First-principles data

Formula & Space group & Functional & Result \\
\hline
CrTiNbO6 (chromium titanium niobium oxide) & P42nm, No. 102 & r2SCAN+U & energy above hull 7 meV/atom; density 4.97 g/cm³ \\
FeRuO4 (iron ruthenium oxide) & P21/c, No. 14 & r²SCAN & energy above hull 0.0 meV/atom; cohesive energy 5.05 eV/atom; density 5.91 g/cm³ \\
Cs2AuBr7 (cesium gold bromide) & I4/mmm, No. 139 & r2SCAN+rVV10 & energy above hull 2 meV/atom; cohesive energy 2.55 eV/atom; density 4.74 g/cm³; formation energy with spin-orbit coupling -0.979 eV/atom \\
CFGdO3 & P-62m, No. 189 & r²SCAN & energy above hull 5 meV/atom; cohesive energy 6.35 eV/atom; density 5.84 g/cm³ \\